Calculated properties

r²SCAN predicts that CaCu2AgAs2 (P-3m1) has a ρ × λ (worst axis) of 36.4 ×10⁻¹⁶ Ω m².